| formula | space group | case | functional | result |
|---|---|---|---|---|
| CaMg2P2 | P-3m1 | - | DFT-LDA | lowest q = 0 optical phonon frequency ν_opt (minus sign if imaginary) 167.6 cm⁻¹ |
| InAlPAs | P3m1 | +2.4% biaxial strain in the (0001) plane | DFT (PBEsol) | lowest q = 0 optical phonon frequency ν_opt (minus sign if imaginary) 60.03 cm⁻¹; lattice thermal conductivity at 300 K, averaged over x, y and z 28.61 W m⁻¹ K⁻¹; κph(300 K) perpendicular to the c axis 30.81 W m⁻¹ K⁻¹; phonon thermal conductivity along the c-axis at 300 K 24.23 W m⁻¹ K⁻¹; average lattice thermal conductivity of the isotopically pure crystal at 300 K 28.69 W m⁻¹ K⁻¹ |
| YGa2 | P6/mmm | under biaxial strain of +2.4% in the (0001) plane | DFT (PBEsol) | lowest q = 0 optical phonon frequency ν_opt (minus sign if imaginary) 38.16 cm⁻¹ |
| Pt2CuIn | P4/mmm | on the lattice of Pt2CuAl | r2SCAN meta-GGA | lowest q = 0 optical phonon frequency ν_opt (minus sign if imaginary) 116.6 cm⁻¹ |